According to r2SCAN, hexagonal Ti-Ir-Ga compound TiIrGa [P-62m] has a unit cell volume of 134.8 Å³ and a number of atoms in the cell of 9.
According to r2SCAN+rVV10, triclinic ScWP2 (scandium tungsten phosphide) [P1] has a unit cell volume of 1271 Å³ and a number of formula units Z of 19.
According to PBE+D3(BJ), hexagonal InS (indium sulfide) [P63/mmc] has a unit cell volume of 210.3 Å³, a number of formula units Z of 4 and a volume per atom of 26.29 Å³.
According to r2SCAN+rVV10, monoclinic C7H15NaO7Te [P21] has a unit cell volume (Z = 2) of 566.7 Å³.
At the PBE level, CaF2 [Pnma] shows a unit cell volume (Z = 4) of 155.2 Å³.
According to PBEsol, orthorhombic Co-In-Ga-Al compound Co8InGaAl6 [Fmmm] has a unit cell volume of 750.6 Å³ and a number of formula units Z of 4.
At the PET-OMat-S (machine-learned potential) level, rutile VO2 (remark: doubtful: it relaxed to a cell whose proportions differ from the given one's by over 8%) shows a unit cell volume of 61.81 Å³, a number of atoms in the cell of 6 and a volume per atom of 10.30 Å³.
According to r2SCAN+U, rhombohedral PdCrF6 (palladium chromium fluoride) [R-3] has a unit cell volume (hexagonal axes, Z = 3) of 287.0 Å³.